DFT results

Ba2VO4 (P21/c)
functional: r2SCAN+U
remark: the magnetic order is undecided
total magnetic moment per formula unit: 1.00 μB

Sr2H3Cl (P-3m1)
functional: r2SCAN+rVV10
M_tot: 0.00 μB per formula unit

Ni7FeO8 (Fm-3m)
functional: r2SCAN+U
total spin moment: 2.00 μB per formula unit

In2CuVS4 (Amm2)
functional: DFT (r2SCAN)
remark: another spin order may be lower
magnetic moment per formula unit: 2.01 μB

TaF4 (I4/mmm)
functional: r2SCAN+D4
net moment: 0.00 μB/formula unit

ZrTaN (P4/nmm)
functional: r2SCAN+rVV10
magnetic moment: 0.00 μB per formula unit

CrTiF7 (Imma)
functional: r2SCAN+U
total magnetic moment per formula unit: 0.00 μB

YFeTe3 (Pm-3m)
functional: DFT (LDA)
remark: doubtful; another spin order may be lower
total magnetic moment: 1.49 μB/formula unit

CaAl2SiO6 (Cc)
functional: DFT (r2SCAN)
net moment: 0.00 μB/formula unit

Y2FeAl4Ga2 (I4/mmm)
functional: WC
remark: another spin order may be lower
net moment: 1.39 μB/formula unit

As2Te (P-3m1)
functional: r2SCAN+D4
total spin moment: 0.00 μB/formula unit

KTlBi2S4 (Imma)
functional: r2SCAN+rVV10
total spin moment: 0.00 μB/formula unit

GdO2 (C2/m)
functional: DFT-PBEsol
remark: other calculations of this phase find no net moment
net magnetic moment: 7.00 μB per formula unit

Zr2Ti5NbCo2 (P4/mbm)
functional: DFT (r2SCAN)
magnetic moment: 0.00 μB per formula unit

Co2Si (Fm-3m)
functional: HSEsol
remark: other calculations of this phase find no net moment
M_tot: 0.60 μB per formula unit

PbCl2-type ThS2 (Pnma)
functional: HSEsol
total spin moment: 0.00 μB per formula unit

CaZn3Al2 (Cmmm)
functional: DFT (r2SCAN)
magnetic moment: 0.00 μB per formula unit

Cr4VN5 (R-3m)
functional: TPSS
remark: doubtful; another spin order may be lower
magnetic moment per formula unit: 9.21 μB

ZnGeVO4 (Pnma)
functional: DFT (r2SCAN)
net magnetic moment: 0.00 μB per formula unit

FeB-type HfSi (Pnma)
functional: DFT (r2SCAN)
magnetic moment per formula unit: 0.00 μB

Pd2MnGa (Fm-3m)
functional: optB86b-vdW
remark: another spin order may be lower
magnetic moment: 4.11 μB/formula unit

LiCdPuO5 (C2/c)
functional: r2SCAN+U
total magnetic moment: 0.00 μB/formula unit

MgHg2ZnS4 (P-4m2)
functional: DFT (r2SCAN)
magnetic moment: 0.00 μB per formula unit

Sc2HfNi9 (P63/mmc)
functional: DFT (r2SCAN)
net moment: 0.94 μB/formula unit

NaLuW2O8 (I-4)
functional: DFT (r2SCAN)
total spin moment: 0.00 μB/formula unit

KAcRh4As4 (C2/m)
functional: r2SCAN+rVV10
total spin moment per formula unit: 0.00 μB

Zr2VW (R-3m)
functional: HISS
remark: another spin order may be lower
total magnetic moment per formula unit: 1.33 μB

CdBi2 (P21/c)
functional: r2SCAN+rVV10
total magnetic moment: 0.00 μB per formula unit

K4Na14Ba9O18 (P-3m1)
functional: r2SCAN+rVV10
magnetic moment: 0.00 μB per formula unit

Ac2MgAuO6 (C2/m)
functional: DFT (r2SCAN)
net magnetic moment: 0.00 μB/formula unit

CrCo5 (Cm)
functional: vdW-DF2
remark: doubtful
magnetic moment per formula unit: 3.94 μB

Lu4Be3O9 (P21/c)
functional: r2SCAN0
total magnetic moment per formula unit: 0.00 μB